FeCo3B2 (Fmm2, no. 42); r2SCAN meta-GGA; unit cell volume 209.7 Å³; number of formula units Z 4
Pd6AgBi (P4/mmm, no. 123); DFT-LDA; unit cell volume 124.0 Å³; number of atoms in the cell 8
Li4Sr3PbN4 (I-42m, no. 121); PET-OMat-S (machine-learned potential); unit cell volume (Z = 2) 430.7 Å³; volume per atom 17.95 Å³
Cd3HgAs8 (C222); r2SCAN meta-GGA; unit cell volume (24 atoms) 614.1 Å³
CsRbS (R-3m, no. 166); PET-OMAD-S (machine-learned potential); unit cell volume (hexagonal axes, Z = 6) 724.5 Å³
Rb2NiP2 (Cmcm, no. 63); r2SCAN+rVV10; unit cell volume 498.8 Å³; number of atoms in the cell 20
2H-WSe2 (P63/mmc); GFN1-xTB (tight binding); unit cell volume (Z = 2) 113.1 Å³
NiGaAlS4 (Imma); r2SCAN+rVV10; unit cell volume 487.2 Å³; number of atoms in the cell 28
titanium monosulfide (TiS) (P63/mmc, no. 194); DFT (PBE); unit cell volume (4 atoms) 59.43 Å³
Ta4Se7S (Pm); r2SCAN+D3(BJ); unit cell volume 259.8 Å³; number of formula units Z 1
YZnGa (P63mc); r2SCAN meta-GGA; unit cell volume (6 atoms) 119.7 Å³; volume per atom 19.95 Å³
Ba3P (P63/mcm, no. 193); r2SCAN meta-GGA; unit cell volume (8 atoms) 472.3 Å³; volume per atom 59.03 Å³
InTaO4 (Cmmm); r2SCAN+D3(BJ)-ATM; unit cell volume 147.5 Å³; number of formula units Z 2
LaRu2SiAs (I4mm, no. 107); DFT (PBEsol); unit cell volume 176.9 Å³; number of atoms in the cell 10
Ag2CaO4 (I41/a, no. 88); DFT (PBEsol); unit cell volume 350.0 Å³; number of atoms in the cell 28
ordered W0.5Mo0.5N (P3m1, no. 156); WC; unit cell volume (4 atoms) 46.73 Å³
dicalcium ruthenate (Ca2RuO4) (Cmce, no. 64); r2SCAN meta-GGA; unit cell volume 347.8 Å³; number of atoms in the cell 28; volume per atom 12.42 Å³
Cd2SnGeN4 (I-4, no. 82); HSE06 hybrid DFT; unit cell volume 227.3 Å³; number of formula units Z 2; volume per atom 14.21 Å³
TiV2CN2 (P3m1, no. 156); r2SCAN meta-GGA; unit cell volume 55.09 Å³; number of atoms in the cell 6
ordered Rb1.5Li0.5CuBr4 (C2/m, no. 12); r2SCAN+U+rVV10; unit cell volume (28 atoms) 878.1 Å³
Li2Sr2H5Cl (P4mm); r2SCAN meta-GGA; unit cell volume 145.0 Å³; number of atoms in the cell 10; volume per atom 14.50 Å³
ordered Cd0.75Zn0.25O (Pm, no. 6); BLYP; unit cell volume (8 atoms) 130.9 Å³; volume per atom 16.37 Å³
Ce2Ir3Si5 (Ibam, no. 72); r2SCAN meta-GGA; unit cell volume 680.8 Å³; number of formula units Z 4; volume per atom 17.02 Å³
Mg4TeS3 (Cm, no. 8); PET-MAD-S 1.6 (machine-learned potential); unit cell volume 402.5 Å³; number of formula units Z 2
Sc3Rh5B2 (P4/mbm); r2SCAN meta-GGA; unit cell volume (20 atoms) 276.0 Å³
Y3GaN4 (R-3m, no. 166); WC; unit cell volume (hexagonal axes, 24 atoms) 316.4 Å³
RbScTe2 (R-3m); r2SCAN+rVV10; unit cell volume (hexagonal axes, Z = 12) 1617 Å³; volume per atom 33.69 Å³
HfZr2B6 (P6/mmm); r2SCAN meta-GGA; unit cell volume (Z = 1) 91.35 Å³
PdTa2Te6 (C2/m, no. 12); r2SCAN+rVV10; unit cell volume 496.0 Å³; number of formula units Z 2
CdZn2Se2Te (P3m1, no. 156); HSE06 hybrid DFT; unit cell volume (6 atoms) 161.7 Å³; volume per atom 26.94 Å³
Ba2CuWO6 (Fm-3m, no. 225); DFT (PBEsol); unit cell volume 525.8 Å³; number of atoms in the cell 40
Y3ZnGa3Ge2 (P-62m, no. 189); AM05; unit cell volume (9 atoms) 174.9 Å³